Calculated properties

According to r2SCAN, Ca3LaTi4N8 [Cmm2] has a net magnetisation of 0.00 μB per formula unit.

According to WC, MnFe₅Pd₂ [I4/mmm, no. 139] (remark: another spin order may be lower) has a net magnetisation of 16.92 μB per formula unit.

According to r2SCAN+D3, hexagonal Mn3Ge [P63/mmc] has a net magnetisation of 2.6 μB per formula unit.

According to r2SCAN, Lu₃AgAu₂In₃ [P6̄2m, no. 189] has a net magnetisation of 0.00 μB per formula unit.

At the r2SCAN+D4 level, antimony arsenide (SbAs) [P6₃mc, no. 186] shows a net magnetisation of 0.00 μB per formula unit.

At the r2SCAN level, Ba2SrRuO5 [Immm] (remark: another spin order may be lower) shows a net magnetisation of 1.09 μB per formula unit.

According to r2SCAN, Co₄SnS₈ [F4̄3m, no. 216] has a net magnetisation of 0.00 μB per formula unit.

At the r2SCAN+rVV10 level, Hg₆Tl [P4/mmm, no. 123] shows a net magnetisation of 0.00 μB per formula unit.

According to r2SCAN, iron platinum (FePt) [Cm, no. 8] has a net magnetisation of 3.53 μB per formula unit.

At the r2SCAN level, Li₃GdAs₂ [P3̄m1, no. 164] (remark: the magnetic order is undecided) shows a net magnetisation of 0.00 μB per formula unit.

According to r2SCAN, V2AlSb3 [P-4m2] has a net magnetisation of 0.00 μB per formula unit.

At the r2SCAN level, NbPt₂Zn [I4/mmm, no. 139] (remark: the magnetic order is undecided) shows a net magnetisation of 0.74 μB per formula unit.